Calculated properties

compound, symmetry, theory, colour CIELAB (L*), colour CIELAB (a*), colour CIELAB (b*), colour CIELAB (C*)
Hf2WSi2, "P4/mbm, No. 127", DFT-r2SCAN, 76, 1, 1, 1
Ca2Pd6Sb3, "P-62m, No. 189", DFT-r2SCAN, 79, -1, -1, 1